DFT results

intermetallic CoAgCu [I4mm, tetragonal] by MACE-MPA-0 (machine-learned potential) → unit cell volume 82.26 Å³, number of formula units Z 2, volume per atom 13.71 Å³
Ca₂Cu₂PAs [P6̄m2, hexagonal] by PET-MAD-S 1.6 (machine-learned potential) → unit cell volume 114.4 Å³, number of formula units Z 1
Y2ScAlN4 [P2/m] by PET-OMAD-S+D3(BJ) (machine-learned potential) → unit cell volume 94.08 Å³, number of formula units Z 1
Cs₂CO₃ [P2₁/c, monoclinic] by r²SCAN+D3 → unit cell volume (Z = 4) 497.0 Å³, volume per atom 20.71 Å³
ordered PtSi₀.₂₅Ge₀.₇₅ [I4mm, tetragonal] by PET-OMAD-S (machine-learned potential) → unit-cell volume (16 atoms) 247.0 Å³
UPdAs₂ (uranium palladium arsenide) [P4/nmm, tetragonal] by PBEsol → volume of the conventional unit cell 145.0 Å³, number of atoms in the cell 8, volume per atom 18.13 Å³
zinc-blende MgO by r²SCAN+rVV10 → unit cell volume (8 atoms) 94.56 Å³
CsKIn2O2 [Cm] by r²SCAN → cell volume V 310.7 Å³, number of formula units Z 2, volume per atom 25.89 Å³